Au4 Si3 Y2 Zn1 in P-4m2, No. 115 / r2SCAN meta-GGA / bulk modulus B0: 124 GPa
SrAl2Se4 in Cccm, Si on Al's site, in the growth that favours it most / r²SCAN+rVV10 with HSE06 band edges (remark: further charges may be stable) / formation energy (charge +1, Fermi level at VBM): -1.42 eV / formation energy (charge 0, Fermi level at VBM): 1.41 eV / formation energy (charge -1, Fermi level at VBM): 4.29 eV / formation energy (charge -2, Fermi level at VBM): 8.14 eV / formation energy (charge -3, Fermi level at VBM): 11.80 eV
Mn3Ga(001) deposited on Er2O2Se(01-11) / r²SCAN+rVV10 / closest atomic contact across the interface: 2.07 Å / interface dipole Δ: 0.99 eV
(10-11) Ce1 Mg2 Ni9 surface in R-3m, No. 166, a half layer of Ce termination above Ni / r2SCAN meta-GGA / azimuthally averaged tensile surface stress: 1.3 N/m
MnFeSn4 in I422 / r2SCAN meta-GGA / mean Bader atomic volume of manganese: 13.5 Å³ / mean Bader atomic volume of iron: 14.3 Å³ / mean Bader atomic volume of tin: 23.0 Å³
N1 Ti4 in Pm-3m, No. 221 / r2SCAN meta-GGA / density of states N(E) averaged over approximately EF ± 0.2 eV: 0.925 states/eV per atom / Hill-averaged shear modulus GH: 87.96 GPa / Hill-averaged Young's modulus: 224.3 GPa / elastic stiffness c11: 268.5 GPa / elastic stiffness c12: 115.2 GPa / elastic stiffness c44: 96.42 GPa
V3B4(112) deposited on Bi2Se3(0001) / r²SCAN+rVV10 / closest atomic contact across the interface: 2.00 Å / interface dipole Δ: -0.16 eV
Se2 Te1 in R-3m, No. 166, selenium self-interstitial (Se_i), in the growth that favours it most / r²SCAN+rVV10 with HSE06 band edges / formation energy (charge +2, Fermi level at VBM): 0.50 eV / formation energy (charge +1, Fermi level at VBM): 0.90 eV / formation energy (charge 0, Fermi level at VBM): 1.31 eV
Ba3 Mo2 O8 in C2, No. 5 / r²SCAN+U with independent particles and r²SCAN+U's gap, where absorption reaches 1 per μm (remark: by direct transitions alone, 0.12 eV above the indirect gap) / photon energy at α = 1 × 10⁴ cm⁻¹: 1.68 eV
Bi2 La6 N1 O1 in Fm-3m, No. 225 / r²SCAN+rVV10 (remark: metallic, and in good metals electrons carry most of the heat) / Pugh's ductility index (B/G): 2.01 / longitudinal sound velocity: 3.96 km/s / transverse sound velocity: 2.17 km/s / average sound velocity: 2.41 km/s / Debye characteristic temperature: 243 K / minimum lattice thermal conductivity κ_min: 0.53 W/(m K)
Cl8 Ir1 Li2 Na1 in P-1, No. 2 / r²SCAN+rVV10 / calculated E_gap: 0.12 eV
Fm-3m MgO(100) on F-43m InAs(110) / r²SCAN+rVV10 with HSE06 band edges / valence band discontinuity ΔEv (positive if higher in MgO): -1.42 eV / conduction band discontinuity ΔEc (positive if higher in MgO): 4.98 eV
Ca4 Ga3 Pt1 in Pmm2, No. 25 / r2SCAN meta-GGA / D(EF) with spin-orbit interaction: 0.58 per eV per atom
Mo2 S7 Se3 W3 in Cm, No. 8, nitrogen incorporated on the sulfur sublattice (N_S) (site 5 of 7), 1 in 14 / rVV10 (remark: doubtful) / substitution energy E_sub: 1.54 eV
Bi2MnRhO8 in Cmmm / r2SCAN meta-GGA / principal EFG component Vzz at the Bi site: 8.86 ×10²¹ V/m² / electric field gradient asymmetry η at the bismuth nucleus: 0.15 / Bi quadrupolar coupling magnitude: 90.4 MHz / highest zero-field quadrupole resonance frequency of the Bi nuclei: 15.0 MHz / principal EFG component Vzz at the Mn site: 3.66 ×10²¹ V/m² / electric field gradient asymmetry η at the manganese nucleus: 0.61
V10NbW in C2/m, Immm order / HSEsol (remark: doubtful: it includes the strain energy of another functional's geometry) / energy relative to the ordered C2/m structure: -0.837 meV per atom
C6 F1 N2 O1 S4 in Cmc2_1, No. 36 / r²SCAN+rVV10 / energy above the ground-state hull: 339 meV per atom / cohesive energy Ec: 5.13 eV/atom / mass density: 2.28 g/cm³
Fe3 Pt4 Ta2 in C2/m, No. 12 / r2SCAN meta-GGA / Js: 0.73 T / electron spin polarisation at εF: -38 %
Au1 Ga1 Ni1 Sr1 in R3m, No. 160 / DFT (PBEsol) / Debye characteristic temperature from elastic data: 222.6 K
CdF2 in Pnma / BLYP (remark: doubtful) / harmonic average of the effective mass of holes over crystal directions: 5.464 m₀
C1 La2 Mn2 Si2 in C2/m, No. 12 / r2SCAN meta-GGA / principal EFG component Vzz at the La site: -3.78 ×10²¹ V/m² / electric field gradient asymmetry η at the lanthanum nucleus: 0.41 / La quadrupolar coupling magnitude: 18.8 MHz / highest zero-field quadrupole resonance frequency of the La nuclei: 3.97 MHz / principal EFG component Vzz at the Mn site: -2.39 ×10²¹ V/m² / electric field gradient asymmetry η at the manganese nucleus: 0.90
(100) Co1 P1 Ta4 surface in P4/mcc, No. 124, a half layer of P termination above Ta / r2SCAN meta-GGA / outward relaxation of surface P atoms relative to the slab center: -0.16 Å
C2 Co1 Dy1 in Amm2, No. 38 / r2SCAN meta-GGA / optical absorption per unit volume of a small spherical particle in water between 400 and 700 nm: 12 μm²/μm³ / optical absorption per unit volume of a small spherical particle in water between 700 and 1350 nm: 8.2 μm²/μm³
O4 Sr1 Tl2 in Pnma, No. 62 / r2SCAN meta-GGA / DOS effective mass md* of the conduction band: 0.18 m₀ / Nc at 300 K: 1.9e+18 cm⁻³ / energy distance from the lowest conduction band to the next: 1.68 eV / valence-band hole effective mass: 2.2 m₀ / hole DOS mass mdh: 2.4 m₀ / valence band effective density of states Nv at 300 K: 9.3e+19 cm⁻³